According to r2SCAN meta-GGA, Nb1 O6 Sr1 Te1 in #163 has an energy above hull of 132 meV/atom, a cohesive energy of 5.33 eV/atom, a states at Fermi level of 0.38 per eV per atom, an unenhanced Sommerfeld coefficient of 8.01 mJ/(mol K²), a density of 5.03 g/cm³ and a formation energy with spin-orbit coupling of -2.264 eV/atom.
At the r2SCAN meta-GGA level, Ti4Zn2In3 in C2/m shows an energy above hull of 118 meV/atom, a cohesive energy of 3.37 eV/atom, a states at Fermi level of 0.41 per eV per atom, an unenhanced Sommerfeld coefficient of 8.64 mJ/(mol K²) and a density of 6.80 g/cm³.
According to r2SCAN meta-GGA, In1 La1 Mg2 in #216 has an energy above hull of 82 meV/atom, a cohesive energy of 2.77 eV/atom, a states at Fermi level of 0.33 per eV per atom, an unenhanced Sommerfeld coefficient of 3.12 mJ/(mol K²) and a density of 4.79 g/cm³.
At the r2SCAN meta-GGA level, Ca6 La1 Sr5 in #71 shows an energy above hull of 43 meV/atom, a cohesive energy of 2.08 eV/atom, a states at Fermi level of 0.85 per eV per atom, an unenhanced Sommerfeld coefficient of 24.0 mJ/(mol K²) and a density of 2.36 g/cm³.
According to r2SCAN meta-GGA, Ni1 Ru1 Sb4 in #10 has an energy above hull of 34 meV/atom, a cohesive energy of 3.73 eV/atom, a states at Fermi level of 0.21 per eV per atom, an unenhanced Sommerfeld coefficient of 2.94 mJ/(mol K²), a density of 8.35 g/cm³ and a formation energy with spin-orbit coupling of -0.209 eV/atom.
At the r2SCAN meta-GGA level, Ba2 Ir1 N2 Pt1 in #47 shows an energy above hull of 57 meV/atom, a cohesive energy of 5.13 eV/atom, a states at Fermi level of 0.29 per eV per atom, an unenhanced Sommerfeld coefficient of 4.02 mJ/(mol K²), a density of 9.17 g/cm³ and a formation energy with spin-orbit coupling of -0.706 eV/atom.
At the r2SCAN meta-GGA level, Al3 Ga1 Ir2 in #26 shows an energy above hull of 42 meV/atom, a cohesive energy of 5.40 eV/atom, a states at Fermi level of 0.23 per eV per atom, an unenhanced Sommerfeld coefficient of 3.24 mJ/(mol K²), a density of 10 g/cm³ and a formation energy with spin-orbit coupling of -0.736 eV/atom.
According to r2SCAN meta-GGA, Cr1 Ir2 Mo1 in #25 has an energy above hull of 5 meV/atom, a cohesive energy of 6.13 eV/atom, a states at Fermi level of 0.57 per eV per atom, an unenhanced Sommerfeld coefficient of 5.40 mJ/(mol K²), a density of 15.56 g/cm³ and a formation energy with spin-orbit coupling of -0.291 eV/atom.
According to r2SCAN meta-GGA, RhIrZnSi in F-43m has an energy above hull of 77 meV/atom, a cohesive energy of 5.25 eV/atom, a states at Fermi level of 0.40 per eV per atom, an unenhanced Sommerfeld coefficient of 3.80 mJ/(mol K²), a density of 12.46 g/cm³ and a formation energy with spin-orbit coupling of -0.559 eV/atom.
According to r2SCAN meta-GGA, Ga4 La1 Zn2 in #65 has an energy above hull of 101 meV/atom, a cohesive energy of 2.93 eV/atom, a states at Fermi level of 0.34 per eV per atom, an unenhanced Sommerfeld coefficient of 5.67 mJ/(mol K²) and a density of 6.81 g/cm³.
According to r2SCAN meta-GGA, Ce2ZrGeN5 in Cmc21 has an energy above hull of 8 meV/atom, a cohesive energy of 5.93 eV/atom, a states at Fermi level of 0.46 per eV per atom, an unenhanced Sommerfeld coefficient of 9.81 mJ/(mol K²) and a density of 7.21 g/cm³.
At the r2SCAN meta-GGA level, B4 Ga3 O12 Sr1 in #155 shows an energy above hull of 84 meV/atom, a cohesive energy of 5.85 eV/atom, a states at Fermi level of 0.16 per eV per atom, an unenhanced Sommerfeld coefficient of 7.6 mJ/(mol K²) and a density of 4.43 g/cm³.
According to r2SCAN meta-GGA, Eu1 H6 Mg2 in #123 has an energy above hull of 0.0 meV/atom, a cohesive energy of 2.60 eV/atom, a states at Fermi level of 0.011 per eV per atom, an unenhanced Sommerfeld coefficient of 0.27 mJ/(mol K²) and a density of 3.10 g/cm³.
According to r2SCAN meta-GGA, Al1 Ga1 Sc6 in #200 has an energy above hull of 98 meV/atom, a cohesive energy of 4.08 eV/atom, a states at Fermi level of 0.88 per eV per atom, an unenhanced Sommerfeld coefficient of 16.64 mJ/(mol K²) and a density of 3.55 g/cm³.
At the r2SCAN meta-GGA level, LuTc4Ge2 in Cmmm shows an energy above hull of 0.0 meV/atom, a cohesive energy of 5.69 eV/atom, a states at Fermi level of 0.75 per eV per atom, an unenhanced Sommerfeld coefficient of 12.39 mJ/(mol K²) and a density of 10.07 g/cm³.
According to r2SCAN meta-GGA, ScZr5In3 in P63/mcm has an energy above hull of 25 meV/atom, a cohesive energy of 4.76 eV/atom, a states at Fermi level of 0.82 per eV per atom, an unenhanced Sommerfeld coefficient of 17.37 mJ/(mol K²) and a density of 6.94 g/cm³.
According to r2SCAN meta-GGA, Hf1 Ir5 Ta4 in #123 has an energy above hull of 51 meV/atom, a cohesive energy of 8.06 eV/atom, a states at Fermi level of 0.71 per eV per atom, an unenhanced Sommerfeld coefficient of 16.7 mJ/(mol K²), a density of 19.24 g/cm³ and a formation energy with spin-orbit coupling of -0.687 eV/atom.
At the r2SCAN meta-GGA level, Al3 Au1 Ni1 Pt1 Zr3 in #174 shows an energy above hull of 6 meV/atom, a cohesive energy of 5.48 eV/atom, a states at Fermi level of 0.43 per eV per atom, an unenhanced Sommerfeld coefficient of 9.09 mJ/(mol K²), a density of 8.54 g/cm³ and a formation energy with spin-orbit coupling of -0.874 eV/atom.
According to r2SCAN meta-GGA, Y2MoC2 in P42/mnm has an energy above hull of 6 meV/atom, a cohesive energy of 6.25 eV/atom, a states at Fermi level of 0.39 per eV per atom, an unenhanced Sommerfeld coefficient of 4.60 mJ/(mol K²) and a density of 6.08 g/cm³.
According to r2SCAN meta-GGA, Au1 Cu1 In1 Y1 in #216 has an energy above hull of 98 meV/atom, a cohesive energy of 4.01 eV/atom, a states at Fermi level of 0.35 per eV per atom, an unenhanced Sommerfeld coefficient of 3.24 mJ/(mol K²), a density of 9.84 g/cm³ and a formation energy with spin-orbit coupling of -0.564 eV/atom.
According to r2SCAN+rVV10, Ba3 Pu1 Te4 in #65 has an energy above hull of 46 meV/atom, a cohesive energy of 4.45 eV/atom, a states at Fermi level of 0.43 per eV per atom, an unenhanced Sommerfeld coefficient of 8.08 mJ/(mol K²), a density of 6.03 g/cm³ and a formation energy with spin-orbit coupling of -1.865 eV/atom.
According to r2SCAN+rVV10, Au1 Te4 V1 in #12 has an energy above hull of 72 meV/atom, a cohesive energy of 3.36 eV/atom, a states at Fermi level of 0.25 per eV per atom, an unenhanced Sommerfeld coefficient of 3.48 mJ/(mol K²), a density of 7.81 g/cm³ and a formation energy with spin-orbit coupling of -0.231 eV/atom.
According to r2SCAN+rVV10, Ag2 Ca1 Cl9 Cs3 in #164 has an energy above hull of 40 meV/atom, a cohesive energy of 3.31 eV/atom, a states at Fermi level of 0.31 per eV per atom, an unenhanced Sommerfeld coefficient of 10.9 mJ/(mol K²) and a density of 3.84 g/cm³.
At the r2SCAN meta-GGA level, Pd2 Sn3 Sr2 in #12 shows an energy above hull of 90 meV/atom, a cohesive energy of 3.75 eV/atom, a states at Fermi level of 0.48 per eV per atom, an unenhanced Sommerfeld coefficient of 7.98 mJ/(mol K²), a density of 6.97 g/cm³ and a formation energy with spin-orbit coupling of -0.667 eV/atom.